Task: estimate the GGA-PBEsol result for SnCuNiRh (No. 216).
Answer: lowest q = 0 optical phonon frequency ν_opt (minus sign if imaginary) 151.6 cm-1

Q: What does r2SCAN meta-GGA give for Mg3CaBa2 (No. 123)?
A: The N_5d(E_F) of Ba in states/(eV·Ba atom) is 1.08 and the N_3d(E_F) of Ca in states/(eV·Ca atom) is 0.72.

Q: What does r2SCAN meta-GGA give for AgPdZr4 (No. 123)?
A: The imaginary part of the interband dielectric function at 0.5 eV is 41, the imaginary part of the interband dielectric function at 0.75 eV is 52, the imaginary part of the interband dielectric function at 1 eV is 42, the imaginary part of the interband dielectric function at 1.25 eV is 30, the imaginary part of the interband dielectric function at 1.5 eV is 32 and the imaginary part of the interband dielectric function at 2 eV is 29.

Q: What does r2SCAN meta-GGA give for In2CuAgS4 (No. 82) (temp. 300 K)?
A: The lattice thermal conductivity (k_L) is 2.5 W/m·K, the κ_lat without phonon-isotope scattering is 2.5 W/m·K, the κ_L at 100 nm grain size is 1.4 W/m·K, the thermal diffusivity α (lattice only) is 1.5 mm²/s, the heat capacity at constant volume (C_v) is 1.67 MJ/(m³ K) and the anharmonic phonon linewidth as a percentage of phonon frequency (weighted by heat capacity) is 2.2.